Compound  Symmetry  Theory  Result
trigonal Ba2AlIn3O8  P3  DFT-PBEsol  volume of the unit cell 249.6 Å³; number of atoms in the cell 14
orthorhombic PtCu4Au  Pmmm  DFT-r2SCAN  volume of the unit cell 79.32 Å³; number of formula units Z 1
hexagonal Pd2Ge  P-62m  r²SCAN+rVV10  volume of the unit cell (9 atoms) 133.7 Å³
rhombohedral sodium metatantalate  R3c  PET-OMat-S (machine-learned potential)  volume of the unit cell (hexagonal axes, Z = 6) 366.8 Å³
cubic Ti3Sn  Pm-3m  DFT (LDA)  volume of the unit cell 67.46 Å³; number of atoms in the cell 4; volume per atom 16.86 Å³
tetragonal ordered InP0.5As0.5  P4/mmm  r²SCAN+D3(BJ)  volume of the conventional unit cell 85.79 Å³; number of atoms in the cell 4
tetragonal Li3Ru6Zn2P6  I4mm  DFT-r2SCAN  unit cell volume (34 atoms) 504.2 Å³
tetragonal V6Zn2N  P4/mmm  DFT-PBEsol  conventional cell volume (9 atoms) 109.0 Å³